Calculations on Vac_Se in chalcopyrite silver aluminum selenide with r²SCAN with HSE06 band edges yield a zero phonon line (hole capture at charge -1) of 1.92 eV, a relaxation energy (hole capture at charge -1) of 0.33 eV, a mean phonon energy (hole capture at charge -1) of 24 meV, a classical barrier to nonradiative capture (hole capture at charge -1) of 1.95 eV, an emission peak if radiative (hole capture at charge -1) of 1.60 eV and an emission width at 300 K (hole capture at charge -1) of 0.32 eV. Calculations on Vac_Sr in ordered Sr2.5Ca0.5AlO4F (space group Fmm2) (Wyckoff position 8d at (0.17, 0, 0.34)) with r²SCAN with HSE06 band edges (remark: further charges may be stable) yield a zero phonon line (electron capture at charge -1) of 4.46 eV, a relaxation energy (electron capture at charge -1) of 1.44 eV, a mean phonon energy (electron capture at charge -1) of 55 meV, a lower bound on the Huang Rhys factor (electron capture at charge -1) of 26.2, a classical barrier to nonradiative capture (electron capture at charge -1) of 1.58 eV and an emission peak if radiative (electron capture at charge -1) of 3.02 eV. Calculations on H_i in copper(I) dicyanamide (space group Cmcm) with r²SCAN+rVV10 with HSE06 band edges yield a zero phonon line (hole capture at charge -1) of 1.86 eV, a relaxation energy (hole capture at charge -1) of 0.22 eV, a mean phonon energy (hole capture at charge -1) of 108 meV, a classical barrier to nonradiative capture (hole capture at charge -1) of 3.06 eV, an emission peak if radiative (hole capture at charge -1) of 1.64 eV and an emission width at 300 K (hole capture at charge -1) of 0.37 eV. Calculations on Si vacancy in BaSiO3 (space group P212121) with r²SCAN with HSE06 band edges yield a zero phonon line (hole capture at charge -2) of 3.31 eV, a relaxation energy (hole capture at charge -2) of 1.60 eV, an emission peak if radiative (hole capture at charge -2) of 1.71 eV and an emission width at 300 K (hole capture at charge -2) of 0.73 eV. Calculations on S on P's site in CaGa2P2 (space group P63/mmc) with r²SCAN with HSE06 band edges yield a zero phonon line (hole capture at charge 0) of 0.57 eV, a relaxation energy (hole capture at charge 0) of 0.12 eV, an emission peak if radiative (hole capture at charge 0) of 0.46 eV and an emission width at 300 K (hole capture at charge 0) of 0.18 eV. With r²SCAN with HSE06 band edges, we obtain for Vac_Bi in Hf3Ni4Bi4 (space group I-42m) (4e (0, 0, 0.27)) (remark: further charges may be stable) a zero phonon line (hole capture at charge 0) of 0.34 eV, a relaxation energy (hole capture at charge 0) of 0.11 eV, a mean phonon energy (hole capture at charge 0) of 12 meV, a lower bound on the Huang Rhys factor (hole capture at charge 0) of 9.1, a classical barrier to nonradiative capture (hole capture at charge 0) of 0.11 eV and an emission peak if radiative (hole capture at charge 0) of 0.22 eV. With r²SCAN with HSE06 band edges, we obtain for Vac_O in ordered Mg0.5Cd0.25Zn0.25O (space group I-42m) (remark: further charges may be stable) a zero phonon line (hole capture at charge +1) of 1.53 eV, a relaxation energy (hole capture at charge +1) of 0.94 eV, a mean phonon energy (hole capture at charge +1) of 33 meV, a lower bound on the Huang Rhys factor (hole capture at charge +1) of 28.2, a classical barrier to nonradiative capture (hole capture at charge +1) of 0.09 eV and an emission peak if radiative (hole capture at charge +1) of 0.59 eV. With r²SCAN with HSE06 band edges, we obtain for S on O's site in Ta2O5 (space group Cm) (site 2a at 0.59 0 0.37) (remark: further charges may be stable) a zero phonon line (hole capture at charge +3) of 2.47 eV. Calculations on Ru_i in dysprosium oxide (space group Ia-3) with hybrid DFT (HSE06) (remark: further charges may be stable) yield a zero phonon line (hole capture at charge +1) of 3.61 eV, a relaxation energy (hole capture at charge +1) of 1.55 eV, a mean phonon energy (hole capture at charge +1) of 51 meV, a lower bound on the Huang Rhys factor (hole capture at charge +1) of 30.0, a classical barrier to nonradiative capture (hole capture at charge +1) of 0.69 eV and an emission peak if radiative (hole capture at charge +1) of 2.06 eV. With r²SCAN with HSE06 band edges, we obtain for P_S in HP2-silicon disulfide (space group P2_1/c) (4e (0.41, 0.14, 0.58)) a zero phonon line (hole capture at charge -1) of 2.20 eV, a relaxation energy (hole capture at charge -1) of 0.38 eV, a mean phonon energy (hole capture at charge -1) of 59 meV, a lower bound on the Huang Rhys factor (hole capture at charge -1) of 6.4, a classical barrier to nonradiative capture (hole capture at charge -1) of 2.19 eV and an emission peak if radiative (hole capture at charge -1) of 1.82 eV. Calculations on Vac_Rb in RbZn(HSeO3)2Cl (space group P2/c) with r²SCAN with HSE06 band edges (remark: further charges may be stable) yield a zero phonon line (electron capture at charge 0) of 4.62 eV, a relaxation energy (electron capture at charge 0) of 1.64 eV, a mean phonon energy (electron capture at charge 0) of 70 meV, a classical barrier to nonradiative capture (electron capture at charge 0) of 1.36 eV, an emission peak if radiative (electron capture at charge 0) of 2.98 eV and an emission width at 300 K (electron capture at charge 0) of 0.85 eV. With r²SCAN with HSE06 band edges, we obtain for Li_Ca in calcium orthostannate (space group Pbam) a zero phonon line (electron capture at charge 0) of 3.25 eV, a relaxation energy (electron capture at charge 0) of 1.10 eV, a mean phonon energy (electron capture at charge 0) of 52 meV, a lower bound on the Huang Rhys factor (electron capture at charge 0) of 21.1, a classical barrier to nonradiative capture (electron capture at charge 0) of 1.05 eV and an emission peak if radiative (electron capture at charge 0) of 2.15 eV. With r²SCAN with HSE06 band edges, we obtain for O_i in clinobarylite (BaBe2Si2O7) a zero phonon line (electron capture at charge -1) of 4.13 eV, a relaxation energy (electron capture at charge -1) of 2.55 eV, a mean phonon energy (electron capture at charge -1) of 73 meV, a lower bound on the Huang Rhys factor (electron capture at charge -1) of 34.8, a classical barrier to nonradiative capture (electron capture at charge -1) of 0.24 eV and an emission peak if radiative (electron capture at charge -1) of 1.57 eV. With r²SCAN with HSE06 band edges, we obtain for Sb_Ge in SrAl2GeO6 (space group C2/c) a zero phonon line (hole capture at charge 0) of 2.82 eV, a relaxation energy (hole capture at charge 0) of 1.64 eV, a mean phonon energy (hole capture at charge 0) of 53 meV, a classical barrier to nonradiative capture (hole capture at charge 0) of 0.21 eV, an emission peak if radiative (hole capture at charge 0) of 1.18 eV and an emission width at 300 K (hole capture at charge 0) of 0.79 eV. With r²SCAN with HSE06 band edges, we obtain for F_O in tetragonal lanthanum vanadate (space group I4_1/amd) a zero phonon line (hole capture at charge 0) of 3.43 eV, a relaxation energy (hole capture at charge 0) of 1.14 eV, a mean phonon energy (hole capture at charge 0) of 81 meV, a lower bound on the Huang Rhys factor (hole capture at charge 0) of 14.1, a classical barrier to nonradiative capture (hole capture at charge 0) of 1.15 eV and an emission peak if radiative (hole capture at charge 0) of 2.29 eV. With r²SCAN with HSE06 band edges, we obtain for Tm on U's site in Tm6UO12 (space group R-3) (remark: further charges may be stable) a zero phonon line (electron capture at charge -2) of 2.18 eV, a relaxation energy (electron capture at charge -2) of 1.01 eV, a mean phonon energy (electron capture at charge -2) of 46 meV, a lower bound on the Huang Rhys factor (electron capture at charge -2) of 22.1, a classical barrier to nonradiative capture (electron capture at charge -2) of 0.34 eV and an emission peak if radiative (electron capture at charge -2) of 1.17 eV. Calculations on Vac_Sb in Ca5Al2Sb6 (space group Pbam) (4h position, fractional coordinates 0.02, 0.4, 0.5) with r²SCAN+rVV10 with HSE06 band edges yield a zero phonon line (electron capture at charge +1) of 0.34 eV, a relaxation energy (electron capture at charge +1) of 0.35 eV, a mean phonon energy (electron capture at charge +1) of 12 meV, a lower bound on the Huang Rhys factor (electron capture at charge +1) of 29.3 and a classical barrier to nonradiative capture (electron capture at charge +1) of 0.00 eV. Calculations on C_Sb in half-Heusler ZrRhSb with r²SCAN with HSE06 band edges (remark: further charges may be stable) yield a zero phonon line (electron capture at charge 0) of 1.26 eV, a relaxation energy (electron capture at charge 0) of 0.36 eV, a mean phonon energy (electron capture at charge 0) of 19 meV, a lower bound on the Huang Rhys factor (electron capture at charge 0) of 18.8, a classical barrier to nonradiative capture (electron capture at charge 0) of 0.57 eV and an emission peak if radiative (electron capture at charge 0) of 0.90 eV. Calculations on N vacancy in ZrNBr (space group R-3m) with r²SCAN+rVV10 with HSE06 band edges (remark: further charges may be stable) yield a zero phonon line (electron capture at charge +2) of 1.52 eV, a relaxation energy (electron capture at charge +2) of 0.42 eV, a mean phonon energy (electron capture at charge +2) of 49 meV, a lower bound on the Huang Rhys factor (electron capture at charge +2) of 8.5, a classical barrier to nonradiative capture (electron capture at charge +2) of 0.73 eV and an emission peak if radiative (electron capture at charge +2) of 1.10 eV. With r²SCAN+rVV10 with HSE06 band edges, we obtain for Ni on Al's site in AuAlSe2 (space group Ibam) a zero phonon line (hole capture at charge -2) of 1.82 eV, a relaxation energy (hole capture at charge -2) of 0.26 eV, a mean phonon energy (hole capture at charge -2) of 20 meV, a classical barrier to nonradiative capture (hole capture at charge -2) of 2.33 eV, an emission peak if radiative (hole capture at charge -2) of 1.56 eV and an emission width at 300 K (hole capture at charge -2) of 0.28 eV. With r²SCAN with HSE06 band edges, we obtain for Cr on Er's site in NaErO2 (space group C2/c) (site 4e at 0 0.31 0.25) a zero phonon line (electron capture at charge +1) of 4.06 eV, a relaxation energy (electron capture at charge +1) of 1.23 eV, a mean phonon energy (electron capture at charge +1) of 64 meV, a lower bound on the Huang Rhys factor (electron capture at charge +1) of 19.3, a classical barrier to nonradiative capture (electron capture at charge +1) of 1.62 eV and an emission peak if radiative (electron capture at charge +1) of 2.83 eV. Calculations on Vac_Sr in Sr2Al6O11 (space group Pnnm) (Wyckoff site 4g, x = 0.04, y = 0.15, z = 0) with r²SCAN with HSE06 band edges (remark: further charges may be stable) yield a zero phonon line (electron capture at charge -1) of 4.20 eV, a relaxation energy (electron capture at charge -1) of 1.44 eV, a mean phonon energy (electron capture at charge -1) of 73 meV, a lower bound on the Huang Rhys factor (electron capture at charge -1) of 19.8, a classical barrier to nonradiative capture (electron capture at charge -1) of 1.32 eV and an emission peak if radiative (electron capture at charge -1) of 2.76 eV. With r²SCAN with HSE06 band edges, we obtain for Nb_Si in CdSiAsP (space group Cc) a zero phonon line (electron capture at charge +1) of 1.23 eV, a relaxation energy (electron capture at charge +1) of 0.09 eV, an emission peak if radiative (electron capture at charge +1) of 1.14 eV and an emission width at 300 K (electron capture at charge +1) of 0.16 eV. Calculations on Vac_In in CrVO4-type indium phosphate with r²SCAN with HSE06 band edges (remark: further charges may be stable) yield a zero phonon line (electron capture at charge -2) of 1.50 eV, a relaxation energy (electron capture at charge -2) of 1.50 eV, a mean phonon energy (electron capture at charge -2) of 98 meV, a lower bound on the Huang Rhys factor (electron capture at charge -2) of 15.3 and a classical barrier to nonradiative capture (electron capture at charge -2) of 0.00 eV. With r²SCAN with HSE06 band edges, we obtain for Ga vacancy in zinc-blende GaP (space group F-43m) (remark: further charges may be stable) a zero phonon line (hole capture at charge 0) of 1.20 eV, a relaxation energy (hole capture at charge 0) of 0.34 eV, a mean phonon energy (hole capture at charge 0) of 24 meV, a lower bound on the Huang Rhys factor (hole capture at charge 0) of 13.9, a classical barrier to nonradiative capture (hole capture at charge 0) of 0.55 eV and an emission peak if radiative (hole capture at charge 0) of 0.86 eV. Calculations on Al_Si in HT-clinoenstatite magnesium metasilicate with r²SCAN with HSE06 band edges yield a zero phonon line (electron capture at charge 0) of 4.95 eV. Calculations on Mn on Mg's site in Mg3Te2Se (space group Cc) (site 4a at 0.03 0.42 0.02) with r²SCAN+rVV10 with HSE06 band edges (remark: further charges may be stable) yield a zero phonon line (electron capture at charge +1) of 2.96 eV, a relaxation energy (electron capture at charge +1) of 0.23 eV, a mean phonon energy (electron capture at charge +1) of 28 meV and an emission peak if radiative (electron capture at charge +1) of 2.73 eV. With r²SCAN with HSE06 band edges, we obtain for N_O in tetragonal rutile tin dioxide (remark: further charges may be stable) a zero phonon line (hole capture at charge -1) of 2.54 eV, a relaxation energy (hole capture at charge -1) of 0.90 eV, a mean phonon energy (hole capture at charge -1) of 54 meV, a lower bound on the Huang Rhys factor (hole capture at charge -1) of 16.7, a classical barrier to nonradiative capture (hole capture at charge -1) of 0.75 eV and an emission peak if radiative (hole capture at charge -1) of 1.64 eV. With r²SCAN+rVV10 with HSE06 band edges, we obtain for Se_Mo in molybdenum sulfide selenide (space group P-3m1) (remark: further charges may be stable) a zero phonon line (hole capture at charge -1) of 0.65 eV, a relaxation energy (hole capture at charge -1) of 0.04 eV, an emission peak if radiative (hole capture at charge -1) of 0.61 eV and an emission width at 300 K (hole capture at charge -1) of 0.11 eV. Calculations on F_S in AgAlSeS (space group Cc) with r²SCAN with HSE06 band edges yield a zero phonon line (hole capture at charge -1) of 1.43 eV, a relaxation energy (hole capture at charge -1) of 0.47 eV, a mean phonon energy (hole capture at charge -1) of 25 meV, a lower bound on the Huang Rhys factor (hole capture at charge -1) of 19.3, a classical barrier to nonradiative capture (hole capture at charge -1) of 0.48 eV and an emission peak if radiative (hole capture at charge -1) of 0.95 eV. Calculations on Vac_Cd in Mg2CdO3 (space group P-3m1) with r²SCAN with HSE06 band edges yield a zero phonon line (electron capture at charge -1) of 2.37 eV, a relaxation energy (electron capture at charge -1) of 0.96 eV, a mean phonon energy (electron capture at charge -1) of 57 meV, a lower bound on the Huang Rhys factor (electron capture at charge -1) of 16.8, a classical barrier to nonradiative capture (electron capture at charge -1) of 0.51 eV and an emission peak if radiative (electron capture at charge -1) of 1.41 eV. Calculations on N_O in Wadsley–Roth Nb9O21(PO4) (space group I-4) (Wyckoff site 8g, x = 0.05, y = 0.12, z = -0.0) with r²SCAN with HSE06 band edges (remark: By its imaginary polar vibration the perfect crystal would distort at 0 K, and these numbers are for the undistorted form) yield a zero phonon line (electron capture at charge 0) of 2.05 eV, a relaxation energy (electron capture at charge 0) of 1.26 eV, a mean phonon energy (electron capture at charge 0) of 64 meV, a lower bound on the Huang Rhys factor (electron capture at charge 0) of 19.8 and an emission peak if radiative (electron capture at charge 0) of 0.79 eV.